Calculated properties

- NiHoGe (space group Pnma): r²SCAN (remark: 4f moments left out) total spin moment 0.00 μB per formula unit
- BaGa2O4 (space group P6322): GGA-PBE total spin moment 0.00 μB per formula unit
- SnAlMn4C2 (space group P-6m2): r²SCAN total spin moment 0.00 μB per formula unit
- Co5Fe3 (space group P4/mmm): r²SCAN total spin moment 18.01 μB per formula unit
- PtBa2Li2O6 (space group R-3m): r²SCAN total spin moment 2.00 μB per formula unit
- RuW3B2 (space group Fmm2): r²SCAN total spin moment 0.00 μB per formula unit
- BeSb2 (space group P-4m2): r²SCAN+rVV10 total spin moment 0.00 μB per formula unit
- Ir3Ge7-type molybdenum antimonide: HSEsol total spin moment 0.00 μB per formula unit
- Ga2Fe5Ge (space group I4/mmm): r²SCAN (remark: other calculations of this phase find no net moment) total spin moment 10.78 μB per formula unit
- MgZn3As4 (space group P21): r²SCAN+rVV10 total spin moment 0.00 μB per formula unit
- SrCdTe2O6 (space group P1): r²SCAN total spin moment 0.00 μB per formula unit
- SnGaInBeAs4 (space group I-4): r²SCAN total spin moment 0.00 μB per formula unit
- ReCd23Hg8Te32 (space group P-42m): r²SCAN+rVV10 total spin moment 0.00 μB per formula unit
- InNiAuMn (space group P-43m): LDA (remark: another spin order may be lower) total spin moment 3.94 μB per formula unit
- CuAcSb2 (space group I4/mmm): GGA-PBEsol total spin moment 0.00 μB per formula unit
- SnIrZr2 (space group Amm2): r²SCAN total spin moment 0.00 μB per formula unit
- silver tetrafluoroaurate (AgAuF4) (space group C2/m): r²SCAN total spin moment 0.00 μB per formula unit
- Nb2WVSe8 (space group Cmmm): AM05 (remark: another spin order may be lower) total spin moment 1.33 μB per formula unit
- ZrLaGe (space group I4/mmm): r²SCAN total spin moment 1.60 μB per formula unit
- NiIr2 (space group P-3m1): r²SCAN+rVV10 (remark: other calculations of this phase find no net moment) total spin moment 0.56 μB per formula unit
- Cu5Ni3 (space group Cmmm): r²SCAN (remark: the magnetic order is undecided) total spin moment 0.00 μB per formula unit
- Mo4Mn (space group R-3m): AM05 (remark: not the ground state) total spin moment 0.79 μB per formula unit
- SnTi2S (space group R3m): r²SCAN total spin moment 0.00 μB per formula unit
- TlMg(CO3)2 (space group R-3): r²SCAN total spin moment 0.00 μB per formula unit